Computed values

[DFT (r2SCAN)] Co4Ge2TaTi in P4/mmm, tetragonal: formation energy = -0.36 eV atom⁻¹
[PET-OMat-S (machine-learned potential)] AlAuSc in P63mc, hexagonal: softest optical mode frequency at q = 0 (negative if unstable) = 48.78 1/cm